Simulation summary

## Ga3Co [Cmcm]
r2SCAN meta-GGA results
Neel temperature: 191 K
mean field temperature: 281 K
Curie Weiss temperature: 115 K
magnon bandwidth: 432 meV
fastest magnon speed: 69 km/s
slowest magnon speed: 39 km/s

## rock-salt LaO [Fm-3m]
the RPA on the bulk modulus (on r2SCAN's orbitals) results
bulk modulus by the RPA: 142 GPa